Q: What does DFT-r2SCAN give for In$_{2}$Ni$_{8}$P (P4/mmm, no. 123)?
A: The bulk modulus is 182 GPa.

Q: What does DFT-r2SCAN give for As$_{2}$LuSc (P6$_{3}$mc, no. 186)?
A: The bulk modulus is 88 GPa.

Task: estimate the DFT-r2SCAN result for CaRu$_{2}$Ta (P4/mmm, no. 123).
Answer: bulk modulus 138 GPa

Q: What does r2SCAN+rVV10 give for C$_{20}$H$_{22}$O$_{4}$ (C2, no. 5)?
A: The bulk modulus is 12 GPa.

Task: estimate the r2SCAN+rVV10 result for LiIn2Ga2As3Se2 (I-4m2).
Answer: bulk modulus 52 GPa

Q: What does rVV10 give for Bi$_{2}$O$_{4}$Pb (R-3m, no. 166)?
A: The bulk modulus is 67 GPa.

Q: What does r2SCAN+rVV10 give for TaV4Sb4 (I4/m)?
A: The bulk modulus is 61 GPa.

Q: What does HISS give for Au$_{2}$BaP$_{6}$Si$_{4}$Sr (Pm, no. 6)?
A: The bulk modulus is 46 GPa.

Q: What does DFT-r2SCAN give for CrNTi (P4/nmm, no. 129)?
A: The bulk modulus is 276 GPa.

Q: What does DFT-r2SCAN give for ZnCoON (P4/nmm)?
A: The bulk modulus is 156 GPa.

Q: What does DFT-PBEsol give for rock salt LaP?
A: The bulk modulus is 78 GPa.
Measurements on it find a bulk modulus of 67 GPa.

Q: What does DFT-r2SCAN give for GaRuSc$_{2}$ (P4/mmm, no. 123)?
A: The bulk modulus is 113 GPa.

Task: estimate the DFT-r2SCAN result for BiO$_{6}$RhSr$_{3}$ (R-3c, no. 167).
Answer: bulk modulus 113 GPa

Q: What does DFT-r2SCAN give for B$_{4}$GdOs (Pbam, no. 55)?
A: The bulk modulus is 240 GPa.

Task: estimate the r2SCAN+rVV10 result for Cs$_{2}$LiLuSb$_{2}$ (Ibam, no. 72).
Answer: bulk modulus 20 GPa

Task: estimate the DFT-r2SCAN result for BGa$_{8}$Ir$_{4}$ (I4$_{1}$/acd, no. 142).
Answer: bulk modulus 182 GPa